Simulation summary

When CaMg30CoO32 in P4/mmm is calculated with r2SCAN+U, the electrons per atom (filled shells, Co 3d) is 7.2, the band centre from the valence band top (filled shells, Co 3d) is -2.30 eV, the electrons per atom (filled shells, O 2p) is 5.5 and the band centre from the valence band top (filled shells, O 2p) is -2.52 eV.
We ran r2SCAN+rVV10 on RbInI3 in P-1 and found that its electrons per atom (filled shells, Rb 4p) is 6.0, its band centre from the valence band top (filled shells, Rb 4p) is -10.23 eV, its electrons per atom (filled shells, In 5s) is 1.1, its band centre from the valence band top (filled shells, In 5s) is -5.08 eV, its electrons per atom (filled shells, In 5p) is 1.7 and its electrons per atom (filled shells, I 5p) is 5.4.
We ran DFT (r2SCAN) on EuIr3Ge7 in R-3c and found that its electrons per atom (filled shells, Eu 5d) is 2.0, its band centre from the Fermi level (filled shells, Eu 5d) is -4.20 eV, its electrons per atom (filled shells, Eu 4f) is 6.7, its band centre from the Fermi level (filled shells, Eu 4f) is -0.51 eV, its electrons per atom (filled shells, Ir 5d) is 8.0 and its band centre from the Fermi level (filled shells, Ir 5d) is -3.25 eV.
When Na2MgGeBr6 in R3 is calculated with r2SCAN+rVV10, the electrons per atom (filled shells, Ge 4s) is 2.0, the band centre from the valence band top (filled shells, Ge 4s) is -5.86 eV, the electrons per atom (filled shells, Ge 4p) is 1.6, the electrons per atom (filled shells, Br 4p) is 5.6 and the band centre from the valence band top (filled shells, Br 4p) is -1.79 eV.
We ran r2SCAN+rVV10 on C18H20CuN6O10 in P-1 and found that its electrons per atom (filled shells, Cu 3d) is 9.2, its band centre from the valence band top (filled shells, Cu 3d) is -2.18 eV, its electrons per atom (filled shells, C 2p) is 2.4, its band centre from the valence band top (filled shells, C 2p) is -5.91 eV, its electrons per atom (filled shells, O 2p) is 4.7 and its band centre from the valence band top (filled shells, O 2p) is -4.00 eV.
We ran DFT (r2SCAN) on Cs3BiV2O8 in P-3m1 and found that its electrons per atom (filled shells, V 3d) is 3.0, its band centre from the valence band top (filled shells, V 3d) is -2.70 eV, its electrons per atom (filled shells, O 2p) is 4.9 and its band centre from the valence band top (filled shells, O 2p) is -1.68 eV.
When Mn2Fe4GeSi in R-3m is calculated with DFT (r2SCAN), the electrons per atom (filled shells, Ge 4p) is 3.4, the band centre from the Fermi level (filled shells, Ge 4p) is -4.58 eV, the electrons per atom (filled shells, Si 3p) is 3.3 and the band centre from the Fermi level (filled shells, Si 3p) is -4.58 eV.
When Tl3BSe2S in P21/m is calculated with r2SCAN+rVV10, the electrons per atom (filled shells, Tl 6s) is 1.8, the band centre from the valence band top (filled shells, Tl 6s) is -4.77 eV, the electrons per atom (filled shells, Tl 6p) is 1.0, the electrons per atom (filled shells, B 2p) is 2.3, the electrons per atom (filled shells, Se 4p) is 4.4 and the band centre from the valence band top (filled shells, Se 4p) is -2.49 eV.